1. HfPt2Sn in Fm-3m: DFT-LDA lowest zone-center optical phonon frequency (negative if imaginary) 41.26 cm-1
2. N3Na in R-3m: DFT-LDA lowest zone-center optical phonon frequency (negative if imaginary) 140.8 cm-1
3. CrMo3N4 in P2/m: SevenNet-0 (machine-learned potential) lowest zone-center optical phonon frequency (negative if imaginary) -97.56 cm-1
4. AsH6Li in R-3: DFT-LDA lowest zone-center optical phonon frequency (negative if imaginary) 227.3 cm-1
5. AlBN2 in P-4m2: GGA-PBEsol lowest zone-center optical phonon frequency (negative if imaginary) 423.5 cm-1, one-third of the trace of the high-frequency dielectric tensor 4.860, mean κ_lat (T = 300 K) 117.2 W/m-K, κL (⊥ c, 300 K) 124.5 W/m-K, c-axis lattice thermal conductivity at 300 K 102.5 W/m-K, isotropic average of the lattice thermal conductivity tensor at 300 K in the absence of isotopic disorder 120.0 W/m-K
6. Li2Fe2CS in P4mm: MACE-MPA-0 (machine-learned potential) lowest zone-center optical phonon frequency (negative if imaginary) 192.2 cm-1
7. AlBP2 in P-4m2: GGA-PBE lowest zone-center optical phonon frequency (negative if imaginary) 190.6 cm-1
8. LiZnP in F-43m, at 4 GPa: GGA-PBEsol lowest zone-center optical phonon frequency (negative if imaginary) 259.3 cm-1, mean κ_lat (T = 300 K) 15.83 W/m-K, isotropic average of the lattice thermal conductivity tensor at 300 K in the absence of isotopic disorder 16.30 W/m-K